DFT results

PBEsol gives HgAg₂SiSe₄ in I4̄2m (+4.5% shear strain between [110] and [001]) a lowest Γ-point phonon frequency excluding acoustic modes (imaginary reported as negative) of 16.78 1/cm.
PET-OMat-S+D3(BJ) (machine-learned potential) gives SnAg₂BaS₂Se₂ in C2 (+2% biaxial strain in the (001) plane) a lowest Γ-point phonon frequency excluding acoustic modes (imaginary reported as negative) of 40.72 1/cm.
PBEsol gives TaVNi6 in Cmmm (+3% uniaxial strain along [100], other dimensions held) a lowest Γ-point phonon frequency excluding acoustic modes (imaginary reported as negative) of 107.0 1/cm.
PBEsol gives AlMg₂CuS₄ in I4̄ a lowest Γ-point phonon frequency excluding acoustic modes (imaginary reported as negative) of 92.20 1/cm, a mean high-frequency relative permittivity of 5.319, an isotropically averaged refractive index n(λ → ∞) of 2.306 and a birefringence n∥ − n⊥ relative to the optic axis of 0.035.
PBEsol gives GaPdBaSi₂ in I4mm a lowest Γ-point phonon frequency excluding acoustic modes (imaginary reported as negative) of 87.00 1/cm, a ρab (phonon-limited, 300 K) of 31.48 μΩ·cm, a c-axis resistivity due to electron-phonon scattering at 300 K of 25.89 μΩ·cm, a λ of 0.488 and an electron MFP at 300 K of 7.716 nm.
r²SCAN predicts that Al6N5As in P31m has a lowest Γ-point phonon frequency excluding acoustic modes (imaginary reported as negative) of 182.0 1/cm.
PBEsol gives CaB₂SiO₆ in R3̄ a lowest Γ-point phonon frequency excluding acoustic modes (imaginary reported as negative) of 191.8 1/cm, a mean high-frequency relative permittivity of 3.178, a mean κ_lat (T = 300 K) of 14.15 W m-1 K-1, a κL (⊥ c, 300 K) of 16.96 W m-1 K-1, a lattice thermal conductivity in the c direction at 300 K of 8.533 W m-1 K-1 and an average lattice thermal conductivity of the isotopically pure crystal at 300 K of 14.36 W m-1 K-1.
PBEsol predicts that AuRb₂Br in R3̄m has a lowest Γ-point phonon frequency excluding acoustic modes (imaginary reported as negative) of 47.36 1/cm, a mean high-frequency relative permittivity of 3.183, an isotropically averaged refractive index n(λ → ∞) of 1.784 and a birefringence n∥ − n⊥ relative to the optic axis of -0.036.